Calculated properties

## SrMg$_2$Sb$_2$(0001) surface (#164)
r2SCAN results
specific surface energy: 0.56 J/m²

## Sc$_4$IrAu (#123), at the lattice parameters of Ti$_4$IrAu
WC results
total magnetic moment per atom: 0.49 μB/atom

## SnSb$_2$Te$_3$ (#164)
HSE06 results
calculated band gap: 0.00 eV

## ZnSc4N3 (P63/mmc)
a learned potential, on a structure that the potential relaxed and DFT didn't results
volume after relaxation with a machine-learning interatomic potential instead of DFT: 13.50 Å³/atom
MLFF formation energy E$_{form}$ of the MLFF-optimised structure without DFT re-optimisation: -1.618 eV/atom
machine-learned force field energy above the hull of competing phases (MLFF-optimised geometry, not optimised by DFT): 69 meV atom⁻¹

## FeCo3 (P4/mmm), (001) surface, ending in Fe over Co and, on the other side, ending in Co over Co and Co
r2SCAN results
surface energy averaged over both terminations: 2.54 J/m²
directionally averaged mean tensile surface stress f: 1.8 N/m

## Sc$_6$NiSi$_2$ (#189)
r2SCAN results
plasma frequency: 2.38 eV
rms Fermi velocity ⟨v_F²⟩^(1/2): 2.51 ×10⁵ m/s
λ × ρ$_0$: 25.8 ×10⁻¹⁶ Ω m²
minimum plasma frequency: 1.29 eV
maximum Drude plasma frequency: 3.69 eV
ρλ product along the best axis: 12.1 ×10⁻¹⁶ Ω m²

## C$_{10}$H$_{12}$N$_2$ (#9), under 1.5 GPa
HSE06+D3(BJ) results
calculated E$_g$ (direct): 3.909 eV

## isokite (CaMg(PO$_4$)F), at 300 kelvin
r2SCAN results
size of cubic forces relative to harmonic forces in per cent for classical thermal motion: 14
100 × τ$_{4ph}$⁻¹/τ$_{total}$⁻¹ for heat-carrying modes: 20
percentage of lattice thermal conductivity from wave-like tunnelling: 30

## Ca$_2$IrCu$_3$Ga$_4$ (#115)
r2SCAN results
reflectance (λ = 450 nm): 59 %
reflectance (λ = 550 nm): 67 %
reflectance (λ = 633 nm): 73 %
reflectance (λ = 650 nm): 73 %

## SrCu2Ga (P63/mmc)
r2SCAN results
Re(ε) at 633 nm: -6.0
imaginary dielectric function ε$_2$(633 nm): 7.3

## Y$_8$Se$_3$ (#166)
rev-vdW-DF2 results
V/N: 28.2 Å³/atom

## CuInGa$_4$Te$_8$ (#111)
HSE06 results
calculated band gap: 1.06 eV

## Sc$_8$Te$_3$ (#12)
r2SCAN results
volume scaling exponent of the magnetic moment: 1.73
modulus of hydrostatic compression: 70.1 GPa

## Al$_3$CrO$_6$ (#146)
r2SCAN results
V/N: 8.8 Å³/atom

## CrSbO$_2$F$_6$ (#2)
r2SCAN+U+rVV10 results
V/N: 12.6 Å³/atom

## Hg$_2$ZnSeTe$_2$ (#8)
Stillinger-Weber (force field) results
modulus of rigidity (Hill average): 18.08 GPa
VRH Young's modulus: 48.42 GPa
Poisson's ratio (Hill): 0.339
longitudinal sound velocity v$_l$ (polycrystalline): 3.163 km s⁻¹
v$_t$ (polycrystal): 1.562 km s⁻¹
Θ$_D$ (elastic): 168.2 K

## Sr2MnGaTe5 (Cmc2_1, orthorhombic)
r2SCAN+rVV10 results
phonon free energy F$_{ph}$(50 K): 18 meV atom⁻¹
phonon free energy F$_{ph}$(100 K): 11 meV atom⁻¹
phonon free energy F$_{ph}$(200 K): -19 meV atom⁻¹
phonon free energy F$_{ph}$(298 K): -61 meV atom⁻¹
phonon free energy F$_{ph}$(600 K): -232 meV atom⁻¹
phonon free energy F$_{ph}$(1000 K): -519 meV atom⁻¹

## Hg3ZnTe4 (Pm)
r2SCAN results
heat of formation: -0.27 eV/atom

## TiRhIrGe (#119), recoil-free γ-ray resonance absorption by iridium-193
r2SCAN results
Ir isomer shift relative to Ir metal: -0.03 mm/s

## RuCu5Zn6 (Immm)
r2SCAN results
volume-normalised absorption cross-section of a small spherical particle in water over 400–700 nm: 22 μm²/μm³
volume-normalised absorption cross-section of a small spherical particle in water over 700–1350 nm: 3.4 μm²/μm³

## CaV3(P2O7)2 (P21/c)
r2SCAN+U results
P–O nearest-neighbor distance: 1.51 Å
V–O nearest-neighbor distance: 2.11 Å
Ca–O nearest-neighbor distance: 2.42 Å

## ordered Ba$_{0.8}$Sr$_{0.2}$Te (#166), +2.4% [0001] uniaxial strain
HSE06 results
lowest zone-centre optic mode frequency (negative when imaginary): 33.55 cm⁻¹

## Sn$_3$Pt$_2$S$_8$Se$_2$ (#156), -1.5% [11$\bar{2}$0] uniaxial strain
DD-r2SCANH results
calculated band gap: 1.21 eV

## TlZr2(PO4)3 (R-3c)
r2SCAN results
Tl phonon band center: 38 cm⁻¹
Zr phonon band center: 233 cm⁻¹
P phonon band center: 652 cm⁻¹
O phonon band center: 492 cm⁻¹